- SiTe2 (No. 72): r2SCAN+rVV10 calculated least direct gap slope with log volume 2.38 eV, hydrostatic bulk modulus 12.1 GPa
- KO7P2Sc (No. 14): r²SCAN calculated least direct gap slope with log volume -1.22 eV, hydrostatic bulk modulus 42.3 GPa